- C6H16O14 (P-1): HSE06+D3 unit cell volume (36 atoms) 258.9 Å³
- Pb2FeTaO6 (I4/m): GGA-PBEsol (remark: not the ground state) unit cell volume (20 atoms) 252.6 Å³, volume per atom 12.63 Å³
- LiScPb (F-43m): HSE06 unit-cell volume (12 atoms) 307.3 Å³
- Cs2AgCoF6 (Fm-3m): GGA-PBEsol volume of the conventional unit cell (40 atoms) 650.9 Å³
- K2Cr5O10 (C2/m): r2SCAN+U cell volume 384.9 Å³, number of formula units Z 2
- NZP-type CaZr4(PO4)6: r2SCAN+rVV10 cell volume V (hexagonal axes) 1520 Å³, number of atoms in the cell 105
- AlB2P3 (P3m1): HSE06 volume of the conventional unit cell 85.92 Å³, number of formula units Z 1
- ordered Sn0.125Ge0.625Si0.25 (Pmm2): HSE06 unit-cell volume 188.0 Å³, number of atoms in the cell 8
- RbIrS2 (R-3m): GGA-PBEsol unit-cell volume (hexagonal axes) 245.4 Å³, number of atoms in the cell 12, volume per atom 20.45 Å³
- Pd2PtZn2 (Cmmm): r²SCAN conventional cell volume 146.9 Å³, number of atoms in the cell 10
- Sr2Ag (Pnnm): vdW-DF-C09 unit cell volume (Z = 2) 240.0 Å³, volume per atom 40.00 Å³
- Cd5ZnS4Te2 (P3m1): GAM unit cell volume 354.5 Å³, number of formula units Z 1, volume per atom 29.54 Å³
- SrPbZr2O6 (I-42m): SevenNet-l3i5 (machine-learned potential) conventional cell volume 290.2 Å³, number of formula units Z 2
- cubic perovskite RbUO3: PBE0 conventional cell volume (5 atoms) 80.43 Å³
- TaSiC2 (P3m1): r²SCAN cell volume 147.0 Å³, number of formula units Z 3
- Ti4AlAsN2 (P-6m2): r²SCAN unit cell volume (Z = 1) 104.0 Å³